First-principles data

With r2SCAN, we obtain for RbNaS [#129] a unit-cell volume of 166.8 Å³, a number of atoms in the cell of 6 and a volume per atom of 27.79 Å³. With r2SCAN, we obtain for TiCo2Al3 [#123] a volume of the conventional unit cell of 76.89 Å³ and a number of atoms in the cell of 6. Calculations on Na3GdI3Br3 [#8] with r2SCAN+rVV10 yield a conventional cell volume (20 atoms) of 678.4 Å³ and a volume per atom of 33.92 Å³. With HISS, we obtain for Ta2Ni3Rh [#38] a unit cell volume of 160.3 Å³ and a number of formula units Z of 2. With r2SCAN, we obtain for ordered Ge0.8Si0.2 [#12] a cell volume (20 atoms) of 444.1 Å³ and a volume per atom of 22.20 Å³. With r2SCAN, we obtain for Ba2SrLa3Ca6 [#107] a conventional cell volume of 1105 Å³ and a number of formula units Z of 2. With r2SCAN, we obtain for tetragonal BaPbO3 [#140] a volume of the unit cell of 315.2 Å³ and a number of formula units Z of 4. With MACE-MPA-0 (machine-learned potential), we obtain for RbKP6 [I422] a conventional cell volume of 499.7 Å³, a number of atoms in the cell of 16 and a volume per atom of 31.23 Å³. With LDA, we obtain for Sc2RuNi [#123] a cell volume of 60.18 Å³ and a number of atoms in the cell of 4. Calculations on CdFe2O4 spinel ferrite with PBE0 yield a cell volume V (56 atoms) of 660.8 Å³. Calculations on KAgFe2Te4 [P2] with r2SCAN+rVV10 yield a unit cell volume of 262.9 Å³, a number of formula units Z of 1 and a volume per atom of 32.86 Å³. With r2SCAN, we obtain for NbWO5 [#107] a cell volume (14 atoms) of 257.3 Å³ and a volume per atom of 18.38 Å³.